According to r2SCAN+rVV10, for the best-conducting or the mean polarisation, LiSrPo3 [Cmcm, no. 63] has a lowest plasmon energy (best-conducting or mean polarization) of 2.71 eV.

At the r2SCAN, for the best-conducting or the mean polarisation level, BaCdSnAs [P4/nmm, no. 129] (wavelength: 1550, thickness: 10) (remark: above a zero of ε1 at 1.86 eV that is too damped to count) shows a lowest plasmon energy (best-conducting or mean polarization) of 10.59 eV.

According to r2SCAN, for the best-conducting or the mean polarisation, CaIr2In7 [I4/mmm, no. 139] has a lowest plasmon energy (best-conducting or mean polarization) of 12.60 eV.

According to PBEsol, for the best-conducting or the mean polarisation, Y2SbTe5 [Amm2] (wavelength: 800, thickness: 10) (remark: above a zero of ε1 at 3.23 eV that is too damped to count) has a lowest plasmon energy (best-conducting or mean polarization) of 16.40 eV.